First-principles data

r2SCAN with spin–orbit coupling predicts that BaBiLi in No. 194 has a valence spin splitting of 0.00 meV, a valence spin splitting coefficient α of 0.00 eV Å, a conduction spin splitting of 0.00 meV and a conduction spin splitting coefficient α of 0.00 eV Å.

r2SCAN with spin–orbit coupling predicts that Sr4BiPO in I4mm has a valence spin splitting of 0.00 meV and a conduction spin splitting of 0.00 meV.

r2SCAN with spin–orbit coupling gives CaPdF6 in P-31c a valence spin splitting of 0.00 meV, a valence spin splitting coefficient α of 0.00 eV Å, a conduction spin splitting of 0.00 meV and a conduction spin splitting coefficient α of 0.00 eV Å.

r2SCAN with spin–orbit coupling predicts that CsRb2BAs2 in C2/c has a valence spin splitting of 0.00 meV, a valence spin splitting coefficient α of 0.00 eV Å, a conduction spin splitting of 0.00 meV and a conduction spin splitting coefficient α of 0.00 eV Å.

r2SCAN with spin–orbit coupling predicts that Br₆CdLaNa in No. 163 has a valence spin splitting of 0.00 meV, a valence spin splitting coefficient α of 0.00 eV Å, a conduction spin splitting of 0.00 meV and a conduction spin splitting coefficient α of 0.00 eV Å.

r2SCAN with spin–orbit coupling gives Br₆Cs₃In₂Na in No. 12 a valence spin splitting of 0.00 meV, a valence spin splitting coefficient α of 0.00 eV Å, a conduction spin splitting of 0.00 meV and a conduction spin splitting coefficient α of 0.00 eV Å.

r2SCAN with spin–orbit coupling predicts that Al₂BaO₄ in No. 182 has a valence spin splitting of 0.00 meV and a conduction spin splitting of 0.00 meV.

r2SCAN with spin–orbit coupling gives F₆GaSrTl in No. 149 a valence spin splitting of 1 meV, a conduction spin splitting of 7 meV and a conduction spin splitting coefficient α of 0.13 eV Å.

r2SCAN with spin–orbit coupling predicts that HgO₆Rb₂Se₂ in No. 166 has a valence spin splitting of 0.00 meV, a valence spin splitting coefficient α of 0.00 eV Å, a conduction spin splitting of 0.00 meV and a conduction spin splitting coefficient α of 0.00 eV Å.

r2SCAN with spin–orbit coupling predicts that O₈SrThV₂ in No. 119 has a valence spin splitting of 0.00 meV and a conduction spin splitting of 0.00 meV.

r2SCAN with spin–orbit coupling predicts that LiNb3O8 in Cm has a valence spin splitting of 1 meV and a conduction spin splitting of 16 meV.

r2SCAN with spin–orbit coupling predicts that O₅SiSr₃ in No. 140 has a valence spin splitting of 0.00 meV, a valence spin splitting coefficient α of 0.00 eV Å, a conduction spin splitting of 0.00 meV and a conduction spin splitting coefficient α of 0.00 eV Å.